Simulation summary

GaAlNAs in P3m1, #156 was studied in PET-OMat-S (machine-learned potential), where its cell volume V equals 68.20 Å³ and its number of formula units Z equals 1.

manganese uranium oxide (MnU2O6) in Immm, #71 was studied in r2SCAN+U, where its cell volume V equals 223.7 Å³ and its number of atoms in the cell equals 18.

Within r2SCAN+rVV10, CrMo3C2N2 in P3m1, #156 is found to have a cell volume V of 76.94 Å³ and a number of formula units Z of 1.

NaLiS in P-43m was studied in r2SCAN+rVV10, where its cell volume V (Z = 4) equals 227.5 Å³ and its volume per atom equals 18.96 Å³.

Within HSE06, YFeCd5 in P4/mmm (remark: not the ground state) is found to have a cell volume V of 162.6 Å³, a number of atoms in the cell of 7 and a volume per atom of 23.23 Å³.

Within PET-OMat-S (machine-learned potential), Ag3VO4 in I-42m is found to have a cell volume V (16 atoms) of 253.6 Å³ and a volume per atom of 15.85 Å³.

Within r²SCAN, strontium palladium silicide (Sr4Pd3Si) in Pmm2, #25 is found to have a cell volume V (8 atoms) of 226.3 Å³ and a volume per atom of 28.29 Å³.

PdAu3Sn6 intermetallic in P3m1, #156 was studied in PET-OMat-S (machine-learned potential), where its cell volume V (10 atoms) equals 243.2 Å³.

barium chromium tantalum sulfide (Ba2CrTaS6) in R-3m, #166 was studied in r²SCAN, where its cell volume V (hexagonal axes, Z = 6) equals 1385 Å³.

sodium niobium vanadium oxide (NaNbV2O8) in C2/m, #12 was studied in r2SCAN+rVV10, where its cell volume V (Z = 2) equals 332.4 Å³ and its volume per atom equals 13.85 Å³.

yttrium hafnium iridium silicide (Y2HfIrSi2) in P-4m2, #115 was studied in PBEsol, where its cell volume V (Z = 1) equals 117.9 Å³.

NaS (disodium disulfide) in P6_3/mmc, #194 was studied in PET-MAD-S 1.6 (machine-learned potential), where its cell volume V equals 108.7 Å³ and its number of atoms in the cell equals 4.